First-principles data

crystal, symmetry, system, method, remark, result
Ba6AuP2N, "P21/c, No. 14", -, r2SCAN+rVV10, -, average volume per atom 34.0 Å^3/atom
VN(100) [Fm-3m]/HgPo(100) [Fm-3m] stack, -, -, r2SCAN+rVV10, -, work of separation W_sep 0.87 J/m2; shortest nearest-neighbour distance across the interface 2.96 Å; interfacial contact potential -0.96 eV
SrMoS4, "I41/amd, No. 141", -, DFT-r2SCAN, -, average volume per atom 29.1 Å^3/atom
C18H17BrO4, P-1, -, DFT-HSE06, -, calculated electronic band gap 2.81 eV
KCl2F, P4/mmm, -, DFT-HSE06, -, calculated electronic band gap 3.75 eV
GaAl2N3, Imm2, -0.75% uniaxial strain along [001], DFT-r2SCAN, -, average volume per atom 10.7 Å^3/atom
Cs2Cu2AuI6, "C2/m, No. 12", -, r2SCAN+rVV10, -, electron effective mass along the b axis 0.25 m_0; conduction-band effective mass at 17° from the normal to the (001) plane 8.5 m_0; electron effective mass at 17° from the a axis 39 m_0
CuInTe2, I-42d, F on Te's site, r2SCAN+rVV10 with HSE06 band edges, -, (+/−) level relative to the valence band maximum 0.60 eV; (+/−) level's depth below the conduction band minimum 0.42 eV
C11H11NO2, P21, -, r2SCAN+rVV10, -, nearest-neighbour bond length d(H–N) 1.02 Å; nearest-neighbour bond length d(C–H) 1.08 Å; nearest-neighbour bond length d(C–O) 1.21 Å; shortest C–C distance 1.39 Å
P63/mmc Dy(0001) on P42/mnm MgF2(100), -, -, r2SCAN+rVV10, this method failed a lab check: work of separation, work of separation W_sep 0.980 J/m2
IrAg2CuAl4, P3m1, -1.6% uniaxial strain along [11-20], PET-MAD-S 1.6 (machine-learned potential), -, lowest optical-branch frequency at the BZ center (negative for an imaginary mode) 45.55 1/cm
Ca2MgAl2Si3O12, P-1, "(100) surface, ending in 2 O (out of Si2O4) over Si2O2 (out of Si2O4) and O, from the bulk band edges", DFT-r2SCAN, -, surface EA 2.71 eV